Q: What does r2SCAN give for Pd3Cr (space group I4/mmm) (at 2.5 GPa)?
A: The volumetric change is -1.462 %.

Task: estimate the r2SCAN result for Pd2Ir (space group I4/mmm) (at 8 GPa).
Answer: volumetric change -3.045 %

Q: What does HSE06+D3 give for tungsten diselenide (space group P-6m2) (at 4 GPa)?
A: The volumetric change is -7.475 %.

Q: What does PBEsol give for HgSiSe (space group P3m1) (at 1 GPa)?
A: The volumetric change is -2.096 %.